DFT results

We ran HSE06 on Cd2MgS3TeZn in Cm and found that its conventional cell volume is 408.9 Å³, its number of atoms in the cell is 16 and its volume per atom is 25.56 Å³.